First-principles data

compound, space group, theory, conventional cell volume (6 atoms) [Å³]
PtTeSe, "P-3m1, no. 164", r2SCAN+D4, 140.2